According to r2SCAN meta-GGA, MgGaAl (space group F-43m) has an unscreened Drude plasma frequency ħω_p of 3.74 eV, a lowest plasmon excitation energy of 0.91 eV, a width of the transparency window above the plasmon of 0.00 eV, a percentage of solar radiation absorbed by an opaque slab of 44 %, a T_vis of a 10 nm film of 8 % and a mean interband ε″ (800–2500 nm) of 4.8.

At the r2SCAN+rVV10 level, Nb2Se (space group P4/nmm) shows an unscreened Drude plasma frequency ħω_p of 2.97 eV, a minimum unscreened ħω_p over polarizations of 2.05 eV, a lowest plasmon excitation energy of 21.50 eV, a percentage of solar radiation absorbed by an opaque slab of 44 %, a T_vis of a 10 nm film of 27 % and a hyperbolic spectral bandwidth Δ(ħω) of 0.00 eV.

At the r2SCAN meta-GGA level, Sr2PtCuIn4 (space group Amm2) shows an unscreened Drude plasma frequency ħω_p of 4.27 eV, a minimum unscreened ħω_p over polarizations of 3.67 eV, a lowest plasmon excitation energy of 11.10 eV, a localized surface plasmon resonance quality factor −ε1/ε2 at 633 nm of 0.15, a percentage of solar radiation absorbed by an opaque slab of 40 % and a T_vis of a 10 nm film of 26 %.

According to r2SCAN+rVV10, Ta2CSe2 (space group P-3m1) has an unscreened Drude plasma frequency ħω_p of 3.25 eV, a minimum unscreened ħω_p over polarizations of 0.71 eV, a lowest plasmon excitation energy of 22.07 eV, a percentage of solar radiation absorbed by an opaque slab of 52 %, a T_vis of a 10 nm film of 48 % and a hyperbolic spectral bandwidth Δ(ħω) of 0.00 eV.

At the r2SCAN meta-GGA level, CaY2Cu2Al7 (space group R-3m) shows an unscreened Drude plasma frequency ħω_p of 4.11 eV, a minimum unscreened ħω_p over polarizations of 3.46 eV, a lowest plasmon excitation energy of 14.39 eV, a localized surface plasmon resonance quality factor −ε1/ε2 at 633 nm of 0.03, a percentage of solar radiation absorbed by an opaque slab of 40 % and a T_vis of a 10 nm film of 17 %.

According to r2SCAN meta-GGA, YPd8 (space group I4/mmm) has an unscreened Drude plasma frequency ħω_p of 4.73 eV, a minimum unscreened ħω_p over polarizations of 4.67 eV, a lowest plasmon excitation energy of 8.70 eV, a localized surface plasmon resonance quality factor −ε1/ε2 at 633 nm of 0.48, a percentage of solar radiation absorbed by an opaque slab of 36 % and a T_vis of a 10 nm film of 29 %.

At the r2SCAN+rVV10 level, NbBS (space group R-3m) shows an unscreened Drude plasma frequency ħω_p of 2.78 eV, a minimum unscreened ħω_p over polarizations of 0.30 eV, a lowest plasmon excitation energy of 22.49 eV, a percentage of solar radiation absorbed by an opaque slab of 55 %, a T_vis of a 10 nm film of 31 % and a hyperbolic spectral bandwidth Δ(ħω) of 0.00 eV.

According to r2SCAN meta-GGA, TiPd3In (space group C2/c) has an unscreened Drude plasma frequency ħω_p of 2.71 eV, a minimum unscreened ħω_p over polarizations of 2.06 eV, a lowest plasmon excitation energy of 10.50 eV, a percentage of solar radiation absorbed by an opaque slab of 42 %, a T_vis of a 10 nm film of 21 % and a hyperbolic spectral bandwidth Δ(ħω) of 0.00 eV.

At the r2SCAN meta-GGA level, ScRuGe (space group P-62m) shows an unscreened Drude plasma frequency ħω_p of 2.86 eV, a minimum unscreened ħω_p over polarizations of 0.66 eV, a lowest plasmon excitation energy of 19.19 eV, a percentage of solar radiation absorbed by an opaque slab of 46 %, a T_vis of a 10 nm film of 26 % and a hyperbolic spectral bandwidth Δ(ħω) of 0.26 eV.

At the r2SCAN meta-GGA level, Ni4CuN (space group C2/c) shows an unscreened Drude plasma frequency ħω_p of 2.88 eV, a minimum unscreened ħω_p over polarizations of 2.44 eV, a localized surface plasmon resonance quality factor −ε1/ε2 at 633 nm of 0.21, a percentage of solar radiation absorbed by an opaque slab of 40 %, a T_vis of a 10 nm film of 26 % and a hyperbolic spectral bandwidth Δ(ħω) of 0.00 eV.

According to r2SCAN meta-GGA, YRhPt2Ge2 (space group P-3m1) has an unscreened Drude plasma frequency ħω_p of 5.29 eV, a minimum unscreened ħω_p over polarizations of 3.03 eV, a lowest plasmon excitation energy of 14.93 eV, a localized surface plasmon resonance quality factor −ε1/ε2 at 633 nm of 0.35, a percentage of solar radiation absorbed by an opaque slab of 41 % and a T_vis of a 10 nm film of 34 %.

According to r2SCAN meta-GGA, Ta4Nb5In (space group P4/mmm) has an unscreened Drude plasma frequency ħω_p of 5.25 eV, a minimum unscreened ħω_p over polarizations of 2.40 eV, a lowest plasmon excitation energy of 20.32 eV, a localized surface plasmon resonance quality factor −ε1/ε2 at 633 nm of 0.33, a percentage of solar radiation absorbed by an opaque slab of 35 % and a T_vis of a 10 nm film of 26 %.